Calculated properties

According to GGA-PBEsol, Nb2Pd (I4/mcm) has a unit cell volume of 204.5 Å³, a number of atoms in the cell of 12 and a volume per atom of 17.04 Å³. According to r²SCAN, CdZn2CrN4 (I-4, tetragonal) has a conventional cell volume of 194.7 Å³ and a number of formula units Z of 2. At the r²SCAN level, Sr3PBr3 (Pm-3m, cubic) shows a volume of the unit cell of 238.2 Å³, a number of atoms in the cell of 7 and a volume per atom of 34.03 Å³. According to GGA-PBEsol, TiSn3C4 (R3m, rhombohedral) has a unit cell volume (hexagonal axes, Z = 3) of 363.0 Å³. According to r²SCAN+U, Ca2BiMnO6 (P21/m) has a unit cell volume (20 atoms) of 249.8 Å³ and a volume per atom of 12.49 Å³. According to r²SCAN+rVV10, LiInSeS (P-3m1, trigonal) has a unit cell volume of 778.2 Å³ and a number of formula units Z of 8. According to r²SCAN, NaMnGe (P6_3/mmc, hexagonal) has a unit cell volume (6 atoms) of 110.2 Å³. According to r²SCAN+D4, tetragonal MgF2 has a volume of the conventional unit cell of 64.64 Å³, a number of formula units Z of 2 and a volume per atom of 10.77 Å³. According to HSE06+D3, matlockite (PbClF) (P4/nmm) has a conventional cell volume of 119.2 Å³, a number of formula units Z of 2 and a volume per atom of 19.86 Å³. According to GGA-PBEsol, Mg2Y2ZnAu3 (I4mm, tetragonal) has a cell volume of 318.3 Å³ and a number of atoms in the cell of 16. According to r²SCAN, TlInB2O6 (R-3, rhombohedral) has a unit cell volume (hexagonal axes) of 331.1 Å³ and a number of formula units Z of 3. At the r²SCAN level, Ba3Al2O6 (I4/mmm, tetragonal) shows a cell volume (Z = 2) of 325.0 Å³.